- Sr2Bi in I-42d: r²SCAN magnetic moment 0.00 μB per atom
- HfZrNi in #8: r²SCAN absorption of a small sphere in water (400 to 700 nm) 14 μm²/μm³, absorption of a small sphere in water (700 to 1350 nm) 4.2 μm²/μm³
- ZnAlON in #92: r2SCANh calculated band gap 3.96 eV
- K2Tl3GaBr6 in C2/m: r2SCAN+rVV10 shifted to the HSE06 gap refractive index at 589 nm (at 48° from c) 2.12, refractive index at 589 nm (along b) 2.13, refractive index at 589 nm (at 34° from a) 2.14
- BaMnSe2 in #14: r2SCAN+rVV10 electron effective mass 1.70 electron masses
- NbFeIrPt in #119: r²SCAN shear modulus 118 GPa, Young's modulus 306 GPa, Poisson ratio 0.30, density 15.1 g/cm³, hydrostatic bulk modulus 252 GPa, universal anisotropy index 0.93
- a-InGaZnO (atomic ratio In:Ga:Zn:O = 14.3:14.3:14.3:57.1), As_In, mean across sites: r²SCAN (remark: the same calculation in HSE06 failed its lab check; a learned potential made the glass) transition level above valence band (+2/+1) 1.52 eV, transition level above valence band (+1/0) 0.56 eV, transition level above valence band (+2/0) 1.04 eV
- ScVAl in #74: r²SCAN electrons per atom (filled shells, Sc 3d) 1.8, band centre from the Fermi level (filled shells, Sc 3d) -1.36 eV, electrons per atom (filled shells, V 3d) 4.0, band centre from the Fermi level (filled shells, V 3d) -1.19 eV, electrons per atom (filled shells, Al 3p) 2.7, band centre from the Fermi level (filled shells, Al 3p) -2.45 eV
- Ca5Ge3 in #140: r²SCAN colour CIELAB (L*) 76, colour CIELAB (a*) -8, colour CIELAB (b*) -3, colour CIELAB (C*) 9
- CrTa2Te6 in P-1: r2SCAN+rVV10 elastic constant (C44) 23.8 GPa, elastic constant (C55) 21.7 GPa, elastic constant (C66) 19.3 GPa, elastic constant (C14) 5.0 GPa, elastic constant (C15) -5.9 GPa, elastic constant (C16) -2.7 GPa
- CuZn2GaTe4 in #121: r2SCAN+rVV10 and r2SCAN hole Frohlich coupling 0.297, hole polaron binding 7.3 meV, mean longitudinal polar phonon 25 meV
- Ca3Pd4Al4 in #121, platinum on the palladium site (Pt_Pd), 1 in 12: SCAN+rVV10 (remark: doubtful: it includes the strain energy of another functional's geometry) substitution energy -0.90 eV